First-principles data

| Crystal | Space group | Method | Remark | Magnetic moment [μB per formula unit] |
|---|---|---|---|---|
| tetragonal LaYNi4As4 | P4/mmm, #123 | r²SCAN | - | 0.00 |
| NaAuSn | Pnma | GGA-PBE | - | 0.00 |
| tetragonal ScGa2Al | P4/mmm, #123 | r²SCAN | - | 0.00 |
| hexagonal La3Ni2Pt13 | P6/mmm, #191 | r²SCAN | - | 0.7 |
| cubic Na3Pd4Ge4 | I-43m, #217 | r²SCAN | - | 0.00 |
| tetragonal Ni4BeB | P4/mcc, #124 | r²SCAN | - | 0.00 |
| tetragonal Ba2TaO4 | I4/mmm, #139 | r²SCAN | - | 0.00 |
| orthorhombic Sc2OsB2 | Cmmm, #65 | r²SCAN | - | 0.00 |
| cubic ScAuSi | F-43m, #216 | r²SCAN | - | 0.00 |
| orthorhombic Sr2Mn2O4Se | Pnma, #62 | r²SCAN | - | 0.00 |
| tetragonal MnCo6Pt | P4/mmm, #123 | GGA-PBEsol | another spin order may be lower | 9.50 |
| rhombohedral BaSrZnAl | R3m, #160 | r2SCAN+rVV10 | - | 0.81 |
| trigonal Fe4AlGe | P3m1, #156 | r²SCAN | - | 9.45 |
| orthorhombic TiHf2NbO8 | Pmmm, #47 | GGA-PBEsol | - | 0.35 |
| hexagonal Y2Co6Al3B | P-6m2, #187 | r²SCAN | doubtful; another spin order may be lower | 3.80 |
| trigonal WVS3Te | P3m1, #156 | HSE03 | another spin order may be lower | 1.05 |
| HfCoPdIn | P42/mmc | GGA-PBEsol | doubtful; another spin order may be lower | 0.66 |
| cubic Fe2NbIn | Fm-3m, #225 | r2SCAN+rVV10 | - | 0.00 |
| orthorhombic W2VTaS8 | Imm2, #44 | GGA-PBEsol | another spin order may be lower | 1.02 |
| tetragonal Hf2VRu | P4/mmm, #123 | PBEsol+SOC | not the ground state | 1.26 |
| hexagonal KTaO2 | P6_3/mmc, #194 | HSE06 | - | 0.00 |
| monoclinic LiNiO2 | P2_1/c, #14 | r²SCAN | the magnetic order is undecided | 0.00 |
| orthorhombic CsBaVO4 | Pnma, #62 | r²SCAN | - | 0.00 |
| monoclinic CdRuO4 | P2/c, #13 | r²SCAN | - | 0.00 |